Crystal; Symmetry; Functional; Result
Na(CH4ON2)Cl·H2O; No. 5; r2SCAN+rVV10; "electrons per atom (filled shells, C 2p) 1.6; band centre from the valence band top (filled shells, C 2p) -5.69 eV; electrons per atom (filled shells, O 2p) 4.9; band centre from the valence band top (filled shells, O 2p) -2.94 eV; electrons per atom (filled shells, N 2p) 4.2; band centre from the valence band top (filled shells, N 2p) -4.64 eV"
FePdBr7; No. 7; r2SCAN+U+rVV10; "electrons per atom (filled shells, Fe 3d) 6.0; band centre from the valence band top (filled shells, Fe 3d) -6.14 eV; electrons per atom (filled shells, Pd 4d) 8.6; band centre from the valence band top (filled shells, Pd 4d) -3.56 eV; electrons per atom (filled shells, Br 4p) 5.3; band centre from the valence band top (filled shells, Br 4p) -2.02 eV"
HfZrCSe; P-6m2; r2SCAN meta-GGA; "electrons per atom (filled shells, Hf 5d) 2.9; electrons per atom (filled shells, Zr 4d) 3.0; band centre from the Fermi level (filled shells, Zr 4d) -3.47 eV; electrons per atom (filled shells, C 2p) 3.3; band centre from the Fermi level (filled shells, C 2p) -3.79 eV; electrons per atom (filled shells, Se 4p) 4.5"
LiTlCdBr4; P21/m; r2SCAN+rVV10; "electrons per atom (filled shells, Tl 6s) 2.0; band centre from the valence band top (filled shells, Tl 6s) -3.31 eV; electrons per atom (filled shells, Tl 6p) 0.8; electrons per atom (filled shells, Cd 4d) 10; band centre from the valence band top (filled shells, Cd 4d) -7.32 eV; electrons per atom (filled shells, Br 4p) 5.6"